First-principles data

According to DFT (r2SCAN), SrSn2S3 (I4/mmm, #139) (remark: doubtful: the k-mesh, or the interpolation on it, may be too coarse) has an onset of strong absorption (10 per μm) of 1.379 eV.

At the DFT-LDA level, Ga4As2BiP (I-4, #82) (+1.6% biaxial strain in the (110) plane) shows a calculated band gap of 0.00 eV.

At the DFT (r2SCAN) level, Hf2Nb3Ge4 (P21/c) shows a calculated band gap with spin-orbit coupling of 0.00 eV.

According to hybrid DFT (HSE06), Bi2ZnCoO6 (R3, #146) has a sizes of the largest moments within atomic spheres (O) of 0.18 μB.

According to rVV10, NiPtAl2 (P4/mmm, #123) (+1.6% uniaxial strain along [001]) has a density of states within about 0.2 eV of the Fermi level of 0.459 states/eV per atom, a mean Fermi velocity of 6.125 10⁵ m/s, an energy relative to the unstrained cell of 0.882 meV/atom and a uniaxial stress, positive in tension of 1.019 GPa.

According to hybrid DFT (HSE06), Ca2Bi2O5 (P2_1/m, #11) has a calculated least direct gap of 3.33 eV, a calculated band gap with spin-orbit coupling of 3.15 eV, a density of 5.82 g/cm³ and an energy above competing phases of 30 meV/atom. In experiments on Ca2Bi2O5 (P-1), the density is 6.468 g/cm³ (from XRD lattice parameters).

At the r2SCAN+rVV10 and r2SCAN level, AgScTe2 (R3m) shows a strongest Raman line of 56 cm-1, a strongest Raman line percent of area of 35, a strongest Raman line efficiency of 3400 ×10⁻⁹ per cm per sr, a total Raman efficiency of 9800 ×10⁻⁹ per cm per sr and a mean electronic permittivity of 10.71.

According to r2SCAN+rVV10, ordered Cd0.5Zn0.5Se (Pna2_1, #33) has a shear modulus of 20 GPa and a Young's modulus of 55 GPa.